DFT results

Cd$_2$SrCs$_2$O$_4$ (C2/m)
functional: r2SCAN
hole mass along an axis tilted 2° from [10−1]: 2.2 m0
hole effective mass along the b axis: 2.5 m0
hole eff. mass (22° from ab-plane normal): 7.2 m0

TiRbP$_2$O$_7$ (P2$_1$/c)
functional: r²SCAN+U
hole effective mass along the b axis: 10 m0

ordered Mg$_{0.5}$Zn$_{0.5}$S (Pmn2$_1$)
functional: r2SCAN
hole effective mass along [100]: 1.0 m0
c-axis hole effective mass: 1.1 m0
hole effective mass along the b axis: 2.4 m0

UCoTlSe$_3$ (Cmcm)
functional: r²SCAN+rVV10
c-axis hole effective mass: 3.1 m0
hole effective mass along [100]: 5.1 m0
hole effective mass along the b axis: 6.8 m0

MnCrSnO6 (P42nm)
functional: r²SCAN+U
m$_h$* (ab plane): 8.7 m0
c-axis hole effective mass: 9.5 m0

calcium dioxide (I4/mmm)
functional: r2SCAN
m$_h$* (ab plane): 2.6 m0
c-axis hole effective mass: 1.7 m0

BiSrBSe$_4$ (C2/m)
functional: r²SCAN+rVV10
hole effective mass along the b axis: 0.29 m0
hole mass along an axis tilted 3° from [10−1]: 0.54 m0
hole eff. mass (28° from ab-plane normal): 3.8 m0

AgLi$_2$SiF$_8$ (Cmmm)
functional: r2SCAN
hole effective mass along the b axis: 1.1 m0
c-axis hole effective mass: 29 m0